AM05 run on double perovskite Ba2CdWO6 finished: cell volume (40 atoms) = 581.7 Å³
LDA run on hexagonal diamond Si finished: cell volume = 78.94 Å³, number of atoms in the cell = 4, volume per atom = 19.73 Å³
r2SCAN run on Ba2Sr2Pt3 in C2/m, no. 12 finished: cell volume (14 atoms) = 443.2 Å³, volume per atom = 31.66 Å³
HSEsol run on RaTe in Pm-3m finished: cell volume (2 atoms) = 77.74 Å³, volume per atom = 38.87 Å³
r2SCAN+rVV10 run on Ba3Zr2S6 in R-3c, no. 167 finished: cell volume (hexagonal axes) = 1678 Å³, number of formula units Z = 6, volume per atom = 25.42 Å³
HSE06+D3 run on ZrPt2S6 in C2/m, no. 12 finished: cell volume = 365.7 Å³, number of formula units Z = 2
r2SCAN run on Zr8O2N7 in R-3m finished: cell volume (hexagonal axes, Z = 3) = 630.9 Å³, volume per atom = 12.37 Å³
r2SCAN run on SrFeCoP2 in I-4m2, no. 119 finished: cell volume = 163.2 Å³, number of atoms in the cell = 10, volume per atom = 16.32 Å³
r2SCAN run on Co2VO6 in P-31m, no. 162 finished: cell volume (Z = 1) = 78.12 Å³
r2SCAN run on Sr2CuO2Cl in R-3m, no. 166 finished: cell volume (hexagonal axes) = 382.7 Å³, number of formula units Z = 3
PBE run on W5Mo in Cmmm, no. 65 finished: cell volume = 192.6 Å³, number of formula units Z = 2
r2SCAN run on Ta2Pb2Se3S in Cm, no. 8 finished: cell volume = 763.9 Å³, number of formula units Z = 4
r2SCAN run on K4LiIO6 in C2/m, no. 12 finished: cell volume = 373.2 Å³, number of atoms in the cell = 24, volume per atom = 15.55 Å³
PET-OMAD-S (machine-learned potential) run on CdInPS in R3m, no. 160 finished: cell volume (hexagonal axes) = 301.5 Å³, number of formula units Z = 3
rev-vdW-DF2 run on LiCuC2 in P4/mmm finished: cell volume = 54.83 Å³, number of formula units Z = 1
PBE run on ZrCrB4 in Cmmm, no. 65 finished: cell volume = 217.0 Å³, number of formula units Z = 4
HSE06 run on ordered CaCu2Te1.5Se0.5 in Cm, no. 8 finished: cell volume (20 atoms) = 463.2 Å³
PBEsol run on CaRu2P2 in I4/mmm finished: cell volume (10 atoms) = 156.5 Å³
PBEsol run on MgHg6Se6Te in R3m, no. 160 finished: cell volume (hexagonal axes) = 1233 Å³, number of atoms in the cell = 42
PBEsol run on ordered Al2P0.5Sb0.5Bi in Pmm2, no. 25 finished: cell volume (8 atoms) = 223.8 Å³, volume per atom = 27.97 Å³
optB86b-vdW run on Hf2MoIn in P4/mmm, no. 123 finished: cell volume (Z = 1) = 78.95 Å³
LDA run on InGaP2 in P3m1, no. 156 finished: cell volume = 89.01 Å³, number of formula units Z = 1
PBEsol run on FeMnNi3 in Cmcm, no. 63 finished: cell volume (20 atoms) = 221.4 Å³
rev-vdW-DF2 run on Bi2Be3Cl12 in Amm2, no. 38 finished: cell volume (Z = 4) = 1843 Å³